MACE-MPA-0 (machine-learned potential) gives TbAs (space group Fm-3m) a unit cell volume of 200.9 Å³ and a number of formula units Z of 4.